{"compound": "triclinic Cl8H2NaNp", "space_group": "P-1, triclinic", "method": "r2SCAN+rVV10", "elastic constant C11 [GPa]": 18.7, "elastic constant C12 [GPa]": 4.5, "elastic constant C13 [GPa]": 6.7, "elastic constant C22 [GPa]": 16.5, "elastic constant C23 [GPa]": 5.3, "elastic constant C33 [GPa]": 26.5}
{"compound": "tetragonal Bi3Ca7N2", "space_group": "I4/mmm, tetragonal", "method": "r2SCAN+rVV10", "elastic constant C11 [GPa]": 104, "elastic constant C12 [GPa]": 27.5, "elastic constant C13 [GPa]": 27.2, "elastic constant C33 [GPa]": 102, "elastic constant C44 [GPa]": 22.2, "elastic constant C66 [GPa]": 43.5}
{"compound": "tetragonal AgGaS4Sn", "space_group": "I-4, tetragonal", "method": "r2SCAN+rVV10 and r2SCAN", "elastic constant C11 [GPa]": 52.0, "elastic constant C12 [GPa]": 23.2, "elastic constant C13 [GPa]": 35.6, "elastic constant C33 [GPa]": 53.8, "elastic constant C44 [GPa]": 25.2, "elastic constant C66 [GPa]": 20.6}
{"compound": "tetragonal AlInLaZn2", "space_group": "I-4m2, tetragonal", "method": "r2SCAN", "elastic constant C11 [GPa]": 132, "elastic constant C12 [GPa]": 32.1, "elastic constant C13 [GPa]": 56.2, "elastic constant C33 [GPa]": 124, "elastic constant C44 [GPa]": 61.8, "elastic constant C66 [GPa]": 51.6}
{"compound": "AgGaSnSe4", "space_group": "I-4", "method": "r2SCAN+rVV10", "elastic constant C11 [GPa]": 47.6, "elastic constant C12 [GPa]": 21.4, "elastic constant C13 [GPa]": 30.9, "elastic constant C33 [GPa]": 50.5, "elastic constant C44 [GPa]": 25.4, "elastic constant C66 [GPa]": 21.9}
{"compound": "HfNbO4", "space_group": "P21/c", "method": "r2SCAN", "elastic constant C44 [GPa]": 127, "elastic constant C55 [GPa]": 70.1, "elastic constant C66 [GPa]": 173, "elastic constant C15 [GPa]": 26.2, "elastic constant C25 [GPa]": -12.0, "elastic constant C35 [GPa]": 4.9}
{"compound": "monoclinic RuS8Ti4", "space_group": "C2/m, monoclinic", "method": "r2SCAN", "elastic constant C44 [GPa]": 62.9, "elastic constant C55 [GPa]": 57.3, "elastic constant C66 [GPa]": 61.3, "elastic constant C15 [GPa]": 1.0, "elastic constant C25 [GPa]": -6.9, "elastic constant C35 [GPa]": 4.8}
{"compound": "orthorhombic Al2CaS4", "space_group": "Cccm, orthorhombic", "method": "r2SCAN", "elastic constant C44 [GPa]": 13.0, "elastic constant C55 [GPa]": 26.8, "elastic constant C66 [GPa]": 29.4}
{"compound": "triclinic C4H4O2", "space_group": "P-1, triclinic", "method": "r2SCAN+rVV10", "elastic constant C44 [GPa]": 3.8, "elastic constant C55 [GPa]": 7.5, "elastic constant C66 [GPa]": 14.5, "elastic constant C14 [GPa]": 3.3, "elastic constant C15 [GPa]": 7.6, "elastic constant C16 [GPa]": 10.8}
{"compound": "monoclinic Co2Mg5Y4", "space_group": "P2/m, monoclinic", "method": "r2SCAN", "elastic constant C44 [GPa]": 24.5, "elastic constant C55 [GPa]": 14.8, "elastic constant C66 [GPa]": 12.6, "elastic constant C15 [GPa]": -4.8, "elastic constant C25 [GPa]": 5.5, "elastic constant C35 [GPa]": 4.7}
{"compound": "triclinic Ag4Al3", "space_group": "P-1, triclinic", "method": "r2SCAN", "elastic constant C11 [GPa]": 174, "elastic constant C12 [GPa]": 78.5, "elastic constant C13 [GPa]": 73.6, "elastic constant C22 [GPa]": 140, "elastic constant C23 [GPa]": 76.6, "elastic constant C33 [GPa]": 173}
{"compound": "triclinic Al2Se3TeZn", "space_group": "P1, triclinic", "method": "r2SCAN+rVV10", "elastic constant C11 [GPa]": 65.9, "elastic constant C12 [GPa]": 32.1, "elastic constant C13 [GPa]": 35.3, "elastic constant C22 [GPa]": 63.8, "elastic constant C23 [GPa]": 34.9, "elastic constant C33 [GPa]": 67.3}
{"compound": "monoclinic C13H18N2O", "space_group": "P21, monoclinic", "method": "r2SCAN+rVV10", "elastic constant C46 [GPa]": -0.5}
{"compound": "cubic NTi3Zn3", "space_group": "Fd-3m, cubic", "method": "r2SCAN", "elastic constant C11 [GPa]": 290, "elastic constant C12 [GPa]": 81.5, "elastic constant C44 [GPa]": 97.4}
{"compound": "hexagonal B6MoZr2", "space_group": "P6/mmm, hexagonal", "method": "r2SCAN", "elastic constant C11 [GPa]": 571, "elastic constant C12 [GPa]": 80.5, "elastic constant C13 [GPa]": 156, "elastic constant C33 [GPa]": 418, "elastic constant C44 [GPa]": 216}
{"compound": "triclinic F7PSn", "space_group": "P1, triclinic", "method": "r2SCAN+rVV10", "elastic constant C24 [GPa]": -10.0, "elastic constant C25 [GPa]": 2.8, "elastic constant C26 [GPa]": 2.2, "elastic constant C34 [GPa]": -3.8, "elastic constant C35 [GPa]": -3.4, "elastic constant C36 [GPa]": 2.5}
{"compound": "triclinic Cd3H12Ir2", "space_group": "P1, triclinic", "method": "r2SCAN", "elastic constant C45 [GPa]": -1.9, "elastic constant C46 [GPa]": -2.7, "elastic constant C56 [GPa]": 2.0}
{"compound": "monoclinic C2La6NSe3", "space_group": "C2/m, monoclinic", "method": "r2SCAN", "elastic constant C44 [GPa]": 59.3, "elastic constant C55 [GPa]": 59.1, "elastic constant C66 [GPa]": 39.8, "elastic constant C15 [GPa]": -12.7, "elastic constant C25 [GPa]": 12.8, "elastic constant C35 [GPa]": 0.1}
{"compound": "tetragonal AgCu2GeSe4", "space_group": "I-42m, tetragonal", "method": "r2SCAN", "elastic constant C11 [GPa]": 81.2, "elastic constant C12 [GPa]": 61.0, "elastic constant C13 [GPa]": 57.3, "elastic constant C33 [GPa]": 77.3, "elastic constant C44 [GPa]": 24.2, "elastic constant C66 [GPa]": 31.2}
{"compound": "triclinic N2O5Zr4", "space_group": "P1, triclinic", "method": "r2SCAN", "elastic constant C24 [GPa]": 1.7, "elastic constant C25 [GPa]": -2.5, "elastic constant C26 [GPa]": 27.8, "elastic constant C34 [GPa]": -5.9, "elastic constant C35 [GPa]": -0.1, "elastic constant C36 [GPa]": -28.2}
{"compound": "monoclinic Ge4Pd2Y3", "space_group": "C2/m, monoclinic", "method": "r2SCAN", "elastic constant C11 [GPa]": 144, "elastic constant C12 [GPa]": 98.7, "elastic constant C13 [GPa]": 59.1, "elastic constant C22 [GPa]": 171, "elastic constant C23 [GPa]": 47.6, "elastic constant C33 [GPa]": 204}
{"compound": "monoclinic Mn2S8Ti3", "space_group": "C2/m, monoclinic", "method": "r2SCAN", "elastic constant C46 [GPa]": 6.5}
{"compound": "orthorhombic AsRh2Si", "space_group": "Pmc21, orthorhombic", "method": "r2SCAN", "elastic constant C11 [GPa]": 276, "elastic constant C12 [GPa]": 149, "elastic constant C13 [GPa]": 117, "elastic constant C22 [GPa]": 297, "elastic constant C23 [GPa]": 119, "elastic constant C33 [GPa]": 369}
{"compound": "monoclinic Br2NpSe2", "space_group": "C2/m, monoclinic", "method": "r2SCAN+rVV10", "elastic constant C44 [GPa]": 7.4, "elastic constant C55 [GPa]": 5.2, "elastic constant C66 [GPa]": 16.8, "elastic constant C15 [GPa]": -0.3, "elastic constant C25 [GPa]": -0.4, "elastic constant C35 [GPa]": -1.2}
{"compound": "tetragonal Hf3Se2", "space_group": "I4/mmm, tetragonal", "method": "r2SCAN+rVV10", "elastic constant C11 [GPa]": 200, "elastic constant C12 [GPa]": 104, "elastic constant C13 [GPa]": 29.2, "elastic constant C33 [GPa]": 57.1, "elastic constant C44 [GPa]": 36.5, "elastic constant C66 [GPa]": 128}
{"compound": "MgTaRh2", "space_group": "Fm-3m", "method": "r2SCAN", "remark": "elastically unstable", "elastic constant C11 [GPa]": 166, "elastic constant C12 [GPa]": 221, "elastic constant C44 [GPa]": 90.2}
{"compound": "cubic H16Mg7Ti", "space_group": "Fm-3m, cubic", "method": "r2SCAN", "elastic constant C11 [GPa]": 177, "elastic constant C12 [GPa]": 14.2, "elastic constant C44 [GPa]": 17.8}
{"compound": "tetragonal CoLaRhSi2", "space_group": "I-4m2, tetragonal", "method": "r2SCAN", "elastic constant C11 [GPa]": 217, "elastic constant C12 [GPa]": 63.9, "elastic constant C13 [GPa]": 86.6, "elastic constant C33 [GPa]": 152, "elastic constant C44 [GPa]": 92.4, "elastic constant C66 [GPa]": 59.2}
{"compound": "Mo4N3", "space_group": "Imm2", "method": "r2SCAN", "elastic constant C44 [GPa]": 173, "elastic constant C55 [GPa]": 173, "elastic constant C66 [GPa]": 175}
{"compound": "BaH4I2O10·2H2O", "space_group": "C2/c", "method": "r2SCAN", "elastic constant C44 [GPa]": 35.2, "elastic constant C55 [GPa]": 9.5, "elastic constant C66 [GPa]": 22.3, "elastic constant C15 [GPa]": 7.4, "elastic constant C25 [GPa]": 2.2, "elastic constant C35 [GPa]": -6.5}
{"compound": "Ag5AuF8", "space_group": "I-4", "method": "r2SCAN", "elastic constant C16 [GPa]": -4.9}
{"compound": "monoclinic Ca2Ga2Rh", "space_group": "C2/m, monoclinic", "method": "r2SCAN", "elastic constant C46 [GPa]": 0.6}